DFT results

crystal & space group & case & method & result \\
\hline
MgY$_{2}$Ag & P4/mmm & - & vdW-DF3-opt1 & lowest zone-center optical phonon frequency (negative if imaginary) 87.85 cm^-1 \\
Bi$_{3}$S$_{3}$O$_{2}$ & I4/mmm & ε$_{biax}$ = +0.8% in the (001) plane & PET-OMat-S+D3(BJ) (machine-learned potential) & lowest zone-center optical phonon frequency (negative if imaginary) 12.06 cm^-1 \\
AgGaSn$_{2}$ & P4/mmm & - & WC & lowest zone-center optical phonon frequency (negative if imaginary) 42.77 cm^-1 \\
ordered Rb$_{0.5}$K$_{0.5}$SbS$_{2}$ & C2 & ε$_{biax}$ = -0.8% in the (001) plane & DFT (r2SCAN) & lowest zone-center optical phonon frequency (negative if imaginary) 39.31 cm^-1 \\
NOClF$_{4}$ & I4cm & P = 4.5 GPa & HSE06+D3 & lowest zone-center optical phonon frequency (negative if imaginary) 70.40 cm^-1 \\
SrZnO$_{2}$ & R$\bar{3}$m & - & DFT (r2SCAN) & lowest zone-center optical phonon frequency (negative if imaginary) 118.4 cm^-1 \\
Sc2O3 & P63/mmc & - & DFT (r2SCAN) & lowest zone-center optical phonon frequency (negative if imaginary) 103.4 cm^-1 \\
YZrGe & P4/nmm & - & DFT (PBEsol) & lowest zone-center optical phonon frequency (negative if imaginary) 97.71 cm^-1; e-ph resistivity at 300 K (I ∥ ab) 44.00 μΩ-cm; 300 K lattice-scattering resistivity along c 102.2 μΩ-cm; λ$_{e}$-ph 0.449; electron MFP at 300 K 3.268 nm \\